First-principles data

According to r²SCAN, HfSc2S4 [Cmmm] has a resistivity–mean free path product along the worst axis of 19.5 ×10⁻¹⁶ Ω m².

At the r²SCAN level, Ni9LaCa2 [R-3m] shows a resistivity–mean free path product along the worst axis of 20.8 ×10⁻¹⁶ Ω m² and a current spin polarization of 3 %.

At the r²SCAN level, In6YSr [P4/mmm] shows a resistivity–mean free path product along the worst axis of 13.3 ×10⁻¹⁶ Ω m².

At the r²SCAN level, AlZnB [P-3m1] shows a resistivity–mean free path product along the worst axis of 18.1 ×10⁻¹⁶ Ω m².

According to r²SCAN, Pd5MnS [P4/mmm] has a resistivity–mean free path product along the worst axis of 23.0 ×10⁻¹⁶ Ω m².

According to r²SCAN, Y8Ge3SeS4 [R-3m] has a resistivity–mean free path product along the worst axis of 27.6 ×10⁻¹⁶ Ω m².

According to r²SCAN, Bi2CrZr3Hf3 [P-62m] has a resistivity–mean free path product along the worst axis of 57.4 ×10⁻¹⁶ Ω m² and a current spin polarization of 40 %.

At the r²SCAN level, Ga9Ir3Ca2 [C2/c] shows a resistivity–mean free path product along the worst axis of 50.4 ×10⁻¹⁶ Ω m².

At the r²SCAN level, Zn4Au2Ag5 [C2/m] shows a resistivity–mean free path product along the worst axis of 12.8 ×10⁻¹⁶ Ω m².

At the r²SCAN level, Au2Pd5La4 [P2/m] shows a resistivity–mean free path product along the worst axis of 35.9 ×10⁻¹⁶ Ω m².

According to r²SCAN, Au4Ge [Cmmm] has a resistivity–mean free path product along the worst axis of 10.5 ×10⁻¹⁶ Ω m².

At the r²SCAN level, La6CoRh2 [P21/c] shows a resistivity–mean free path product along the worst axis of 29.6 ×10⁻¹⁶ Ω m² and a current spin polarization of 5 %.

At the r²SCAN level, SnPt6Mg [P4/mmm] shows a resistivity–mean free path product along the worst axis of 11.1 ×10⁻¹⁶ Ω m².

According to r2SCAN+rVV10, Bi4Au2Pd [C2/m] has a resistivity–mean free path product along the worst axis of 18.1 ×10⁻¹⁶ Ω m².

At the r2SCAN+rVV10 level, Sr6Bi3O2 [I4/mmm] shows a resistivity–mean free path product along the worst axis of 127 ×10⁻¹⁶ Ω m².

According to r²SCAN, Y6SbAs3P2 [C2/m] has a resistivity–mean free path product along the worst axis of 110 ×10⁻¹⁶ Ω m².

At the r²SCAN level, Al4Mg2Ca3 [C2/m] shows a resistivity–mean free path product along the worst axis of 34.6 ×10⁻¹⁶ Ω m².

According to r²SCAN, Al3PdCa [P2_1/m] has a resistivity–mean free path product along the worst axis of 22.2 ×10⁻¹⁶ Ω m².

At the r²SCAN level, BaGaSn2 [P21/m] shows a resistivity–mean free path product along the worst axis of 172 ×10⁻¹⁶ Ω m².

At the r²SCAN level, GaPd4Si [Pnma] shows a resistivity–mean free path product along the worst axis of 20.4 ×10⁻¹⁶ Ω m².

According to r²SCAN, Y5Pd6In11 [Cmmm] has a resistivity–mean free path product along the worst axis of 57.2 ×10⁻¹⁶ Ω m².

At the r2SCAN+rVV10 level, Sn3Bi3Sb [P-1] shows a resistivity–mean free path product along the worst axis of 13.3 ×10⁻¹⁶ Ω m².

According to r²SCAN, ZrScSr2O6 [C2/m] has a resistivity–mean free path product along the worst axis of 34.4 ×10⁻¹⁶ Ω m² and a current spin polarization of -100 %.

According to r²SCAN, Hf4GeP7 [Pm] has a resistivity–mean free path product along the worst axis of 235 ×10⁻¹⁶ Ω m².